Calculated properties

At the PET-OMAD-S (machine-learned potential) level, BaAu$_{2}$P$_{2}$ (space group I4/mmm) (remark: without LO-TO splitting) shows a highest zone-center phonon frequency of 325 cm⁻¹.
According to r2SCAN, CsAgMgTe2 (space group I-4m2) (-1.5% uniaxial strain along [100]) (remark: without LO-TO splitting) has a highest zone-center phonon frequency of 250 cm⁻¹.
According to r2SCAN, BaCaBeSb$_{2}$ (space group Cmc2$_{1}$) (remark: without LO-TO splitting) has a highest zone-center phonon frequency of 359 cm⁻¹.
According to r2SCAN+rVV10, Ge2S3Se (space group Pm) (+2% biaxial strain in the (100) plane, other dimensions held) (remark: without LO-TO splitting) has a highest zone-center phonon frequency of 366 cm⁻¹.